crystal; symmetry; theory; result
SrPdAgAs2; P4/nmm; r2SCAN meta-GGA; "unit cell volume 210.5 Å³; number of atoms in the cell 10"
orthorhombic Ba₃MgMn₆Cu₂As₆Te₂; Imm2; r2SCAN meta-GGA; "cell volume 945.6 Å³; number of formula units Z 2"
monoclinic Ca₄Pd₃Ag₂; C2/m; r2SCAN meta-GGA; "volume of the conventional unit cell 411.1 Å³; number of atoms in the cell 18"
tetragonal V₄Co₅As₅; I4̄; r2SCAN meta-GGA; cell volume V (Z = 2) 400.7 Å³
Hf3Pd4In2; P-3m1; r2SCAN meta-GGA; "volume of the conventional unit cell (Z = 1) 162.3 Å³; volume per atom 18.03 Å³"
orthorhombic RaLaEuZnO₅; Fmmm; r2SCAN meta-GGA; "unit cell volume 1089 Å³; number of atoms in the cell 72"
trigonal Li₂SnF₆; P3̄1m; LDA+U; "cell volume V 91.75 Å³; number of atoms in the cell 9"
Nb2O5; P2/m; DFT (PBE); "cell volume V 99.50 Å³; number of formula units Z 1"
In5GaAs2Bi4; C2; HSE06 hybrid DFT; "unit cell volume 807.9 Å³; number of atoms in the cell 24; volume per atom 33.66 Å³"
rhombohedral CrFe₅Ni; R3m; MACE-MPA-0 (machine-learned potential); unit-cell volume (hexagonal axes, 21 atoms) 244.1 Å³
monoclinic NbMoCu₂Al₄; C2; HSE06 hybrid DFT; "volume of the conventional unit cell 705.0 Å³; number of atoms in the cell 48; volume per atom 14.69 Å³"
tetragonal RuGa₃; P4₂/mnm; r2SCAN meta-GGA; "unit-cell volume (Z = 4) 280.8 Å³; volume per atom 17.55 Å³"
monoclinic TlNiSO₄; P2₁/m; r2SCAN+U; "unit cell volume 221.8 Å³; number of formula units Z 2"
TiPdIn; Cmcm; MACE-MPA-0 (machine-learned potential); "volume of the unit cell (Z = 4) 209.7 Å³; volume per atom 17.47 Å³"
orthorhombic FeNiAs₂; Pmma; r2SCAN meta-GGA; unit cell volume (8 atoms) 115.6 Å³
orthorhombic La₆SnPbO₄; Cmmm; r2SCAN meta-GGA; "cell volume 572.4 Å³; number of formula units Z 2; volume per atom 23.85 Å³"
tetragonal Na₄OBr₂; I4/mmm; DFT (PBEsol); "unit cell volume 300.0 Å³; number of atoms in the cell 14; volume per atom 21.43 Å³"
rhombohedral Mg₂AsH; R3̄m; SCAN; "unit-cell volume (hexagonal axes) 259.8 Å³; number of formula units Z 3"
hexagonal SrHfCu₄Al₂; P6̄m2; DFT (PBEsol); "conventional cell volume (Z = 1) 138.4 Å³; volume per atom 17.30 Å³"
PdAuPtSn2; P3m1; BLYP; "conventional cell volume 109.6 Å³; number of formula units Z 1"
Al5As4Sb; I-4; GFN1-xTB (tight binding); "unit cell volume 446.8 Å³; number of atoms in the cell 20"
BaAgGa2Si; Imm2; r2SCAN meta-GGA; unit cell volume (10 atoms) 220.4 Å³
trigonal TiV₂RuN₄; P3̄m1; r2SCAN-L; "cell volume 73.60 Å³; number of atoms in the cell 8"
Sb4S3Se3; Pmn21; PBE+D3(BJ); "unit-cell volume 499.6 Å³; number of atoms in the cell 20"